First-principles data

Crystal & Symmetry & Functional & Result \\
\hline
Co7NiP4 & Pm & r²SCAN & average Bader volume per Co atom 9.7 Å³; average Bader volume per Ni atom 9.9 Å³; average Bader volume per P atom 12.5 Å³ \\
SrMgAgAu & R3m & r²SCAN & average Bader volume per Sr atom 21.4 Å³; average Bader volume per Mg atom 8.7 Å³; average Bader volume per Ag atom 33.2 Å³; average Bader volume per Au atom 38.4 Å³ \\
Pd12PtBi3 & P4/mmm & r²SCAN & average Bader volume per Pd atom 16.1 Å³; average Bader volume per Pt atom 17.8 Å³; average Bader volume per Bi atom 18.5 Å³ \\
Sr2InAlS5 & Cmc21 & r²SCAN & average Bader volume per Sr atom 18.7 Å³; average Bader volume per In atom 15.6 Å³; average Bader volume per Al atom 5.2 Å³; average Bader volume per S atom 30.4 Å³ \\
Rh3SeI7 & P3m1 & r2SCAN+rVV10 & average Bader volume per Rh atom 16.4 Å³; average Bader volume per Se atom 26.3 Å³; average Bader volume per I atom 35.8 Å³ \\
Rb2SiTe3O12 & R-3m & r²SCAN & average Bader volume per Rb atom 25.5 Å³; average Bader volume per Si atom 2.5 Å³; average Bader volume per Te atom 8.3 Å³; average Bader volume per O atom 13.5 Å³ \\
Cr2Pd4Pt3 & C2/m & r²SCAN & average Bader volume per Cr atom 10.1 Å³; average Bader volume per Pd atom 15.1 Å³; average Bader volume per Pt atom 17.5 Å³ \\
Eu3Co2In15 & P4/mbm & r²SCAN & average Bader volume per Eu atom 21.9 Å³; average Bader volume per Co atom 15.4 Å³; average Bader volume per In atom 25.3 Å³ \\
BaLa4Sb5 & Immm & r2SCAN+rVV10 & average Bader volume per Ba atom 28.1 Å³; average Bader volume per La atom 25.0 Å³; average Bader volume per Sb atom 46.9 Å³ \\
CaMnO2 & P4/mmm & r2SCAN+U & average Bader volume per Ca atom 10.6 Å³; average Bader volume per Mn atom 10.8 Å³; average Bader volume per O atom 14.0 Å³ \\
RbLuHgTe3 & Cmcm & r2SCAN+rVV10 & average Bader volume per Rb atom 29.0 Å³; average Bader volume per Lu atom 16.1 Å³; average Bader volume per Hg atom 26.0 Å³; average Bader volume per Te atom 44.5 Å³ \\
WPd4Au & Pmmm & r²SCAN & average Bader volume per W atom 14.1 Å³; average Bader volume per Pd atom 15.1 Å³; average Bader volume per Au atom 17.5 Å³ \\
HfTiRh2 & Cmcm & r²SCAN & average Bader volume per Hf atom 13.1 Å³; average Bader volume per Ti atom 10.0 Å³; average Bader volume per Rh atom 20.6 Å³ \\
Mg3ZrRh4 & P4/mmm & r²SCAN & average Bader volume per Mg atom 5.2 Å³; average Bader volume per Zr atom 12.7 Å³; average Bader volume per Rh atom 23.8 Å³ \\
MnGaAlO4 & Cmcm & r2SCAN+U & average Bader volume per Mn atom 9.8 Å³; average Bader volume per Ga atom 8.8 Å³; average Bader volume per Al atom 3.6 Å³; average Bader volume per O atom 14.1 Å³ \\
Ti2Co5GaB2 & P4/mbm & r²SCAN & average Bader volume per Ti atom 9.1 Å³; average Bader volume per Co atom 11.7 Å³; average Bader volume per Ga atom 12.2 Å³; average Bader volume per B atom 7.8 Å³ \\
LiCeZrS4 & Imma & r²SCAN & average Bader volume per Li atom 4.4 Å³; average Bader volume per Ce atom 20.1 Å³; average Bader volume per Zr atom 12.7 Å³; average Bader volume per S atom 34.0 Å³ \\
LiTiP2O7 & P2_1 & r2SCAN+U & average Bader volume per Li atom 3.5 Å³; average Bader volume per Ti atom 8.2 Å³; average Bader volume per P atom 2.8 Å³; average Bader volume per O atom 16.4 Å³ \\
Pt6Cu5Ge & Cmmm & r²SCAN & average Bader volume per Pt atom 17.0 Å³; average Bader volume per Cu atom 10.1 Å³; average Bader volume per Ge atom 11.1 Å³ \\
Ca3Pd4Ge4 & Immm & r²SCAN & average Bader volume per Ca atom 14.1 Å³; average Bader volume per Pd atom 23.5 Å³; average Bader volume per Ge atom 21.9 Å³ \\
BaIr2B2 & I4/mmm & r²SCAN & average Bader volume per Ba atom 26.3 Å³; average Bader volume per Ir atom 19.7 Å³; average Bader volume per B atom 11.6 Å³ \\
Y2Bi4S9 & P-3c1 & r2SCAN+rVV10 & average Bader volume per Y atom 14.9 Å³; average Bader volume per Bi atom 22.3 Å³; average Bader volume per S atom 30.9 Å³ \\
LaPdCuGa2 & I-4m2 & r²SCAN & average Bader volume per La atom 22.2 Å³; average Bader volume per Pd atom 21.2 Å³; average Bader volume per Cu atom 16.6 Å³; average Bader volume per Ga atom 17.9 Å³ \\
PbCeI6 & C2/c & r2SCAN+rVV10 & average Bader volume per Pb atom 26.3 Å³; average Bader volume per Ce atom 20.4 Å³; average Bader volume per I atom 50.8 Å³ \\